Computed values

We ran r²SCAN with HSE06 band edges on the point defect Ga_Ti in α-PbO2-type titania (at the chemical potential limit most favorable to the defect) and found that its formation energy with Fermi level at valence band top (charge +1) is 1.76 eV, its formation energy with Fermi level at valence band top (charge 0) is 1.94 eV and its formation energy with Fermi level at valence band top (charge -1) is 2.54 eV.
When the point defect v_Ba in Ruddlesden–Popper Ba3O7Zr2 (4e site at (0, 0, 0.19), most favorable growth conditions for the defect) is calculated with r²SCAN with HSE06 band edges, the formation energy with Fermi level at valence band top (charge +3) is 2.28 eV, the formation energy with Fermi level at valence band top (charge 0) is 4.45 eV, the formation energy with Fermi level at valence band top (charge -1) is 4.61 eV and the formation energy with Fermi level at valence band top (charge -2) is 5.64 eV.